DFT results

At the r2SCAN+rVV10 level, InGeSbSe4 (space group R3m) (remark: without LO-TO splitting) shows a top optical phonon of 220 cm⁻¹.
At the r²SCAN level, GaIn2Ti3 (space group Cmmm) shows a net moment of 0.00 μB per atom.
According to r²SCAN, AlNi14Fe (space group Amm2) has a resistivity times mean free path along worst axis of 13.1 ×10⁻¹⁶ Ω m² and a spin polarisation of current of 65 %.
At the r²SCAN level, NbTi4B6 (space group Cmmm) shows a mean interband ε2 from 800 to 2500 nm of 29.
According to RPBE against the same mixture relaxed again, Li2K4RbTe2 (space group Pnma) (compare: mixture) has an energy in RPBE above the mixture of its competing phases of 36 meV per atom.
According to r²SCAN, AuPt8Ac3 (space group R3m) has a bulk modulus of 139 GPa.
At the r2SCAN+rVV10 shifted to the HSE06 gap level, UIn2Cl4F2 (space group C2/m) shows an onset of direct absorption at 1 per μm of 4.52 eV, a calculated onset above band gap of 1.10 eV, an onset of direct absorption at 10 per μm of 5.02 eV, a direct absorption at 589 nm of 0.00 per μm and an efficiency of an ideal solar cell 0.5 μm thick by direct absorption of 0.4 %.
According to r²SCAN, ZnV2O6 (zinc metavanadate) (space group Amm2) has a field gradient Vzz (Zn) of -1.67 ×10²¹ V/m², a field gradient's asymmetry (Zn) of 0.87, a quadrupole coupling size (Zn) of 4.93 MHz and a highest NQR line (Zn) of 1.33 MHz.
At the r2SCAN+rVV10 level, MgCaS2 (space group P3m1) shows a volume of 23.2 Å³ per atom.
At the r2SCAN+rVV10 level, Li2SrThSe4 (space group P2/m) shows an electrons per atom (filled shells, Th 6d) of 2.3, an electrons per atom (filled shells, Th 5f) of 0.6, a band centre from the valence band top (filled shells, Th 5f) of -1.11 eV, an electrons per atom (filled shells, Se 4p) of 4.9 and a band centre from the valence band top (filled shells, Se 4p) of -1.57 eV.
According to HSE06, AlIn3Sb4 (space group P-43m) has a calculated least direct gap of 0.84 eV.
According to r²SCAN, AlSrIO6 (space group P-31c) has an isochoric specific heat at 298 K of 0.469 J/(g K).
According to r²SCAN, Rh9Cr2W (space group R3m) has an elastic constant (C11) of 462 GPa, an elastic constant (C12) of 158 GPa, an elastic constant (C13) of 145 GPa, an elastic constant (C33) of 491 GPa, an elastic constant (C44) of 112 GPa and an elastic constant (C14) of -10.8 GPa.
According to HSE12, GeTiO4 (space group Cc) ((100) biaxial strain, ε = +1%) has a lowest optical phonon at the zone centre (negative if imaginary) of 13.92 cm⁻¹.
According to r²SCAN, SnZnPdRh (space group F-43m) has an interband ε2 (0.5 eV) of 39, an interband ε2 (0.75 eV) of 11, an interband ε2 (1 eV) of 5.0, an interband ε2 (1.25 eV) of 4.9, an interband ε2 (1.5 eV) of 6.0 and an interband ε2 (2 eV) of 7.4.
At the r²SCAN level, Ga2RhNi (space group P4/mmm) shows a reflectance (450 nm) of 43 %, a reflectance (550 nm) of 43 %, a reflectance (633 nm) of 47 % and a reflectance (650 nm) of 48 %.
At the r²SCAN level, Sn3GaRh4Ca2 (space group P-4m2) shows a quadrupole coupling size (Ga) of 3.44 MHz and a highest NQR line (Ga) of 1.72 MHz.
At the GGA-PBEsol level, Li3PTe4 (space group Pmn21) shows an energy of formation of -0.44 eV per atom.
According to HSE06, K2FBr (space group R-3m) has an energy of formation of -2.30 eV per atom.
At the r²SCAN level, SbW on top of amorphous HfO2 (remark: a learned potential made the glass) shows a work function of the parted electrode of 4.394 eV and a unrelaxed work of separation of 0.308 J/m².
At the r2SCAN+SOC level, AuBa2 (space group Fm-3m) shows a volume of 41.2 Å³ per atom.
According to r²SCAN, a substitutionally disordered alloy of Ge0.889Sn0.111 (space group Fd-3m) has a volume of 24.1 Å³ per atom.
At the DD-r2SCANH level, C7H11NO4 (space group P21) (under 4 GPa pressure) shows a calculated smallest direct gap of 8.047 eV.
At the anisotropic Eliashberg theory in r2SCAN level, Ru2Fe7Si9 (space group P-3m1) (spin-orbit: if heavy) shows a superconducting temperature by anisotropic Eliashberg theory in r2SCAN, with any correction for spin-orbit coupling of 0.0 K.